Simulation summary

| compound | space group | functional | unit cell volume (Z = 2) [Å³] |
|---|---|---|---|
| Na₂CuAsSe₄ | I4̄2m, tetragonal | MACE-MPA-0 (machine-learned potential) | 441.6 |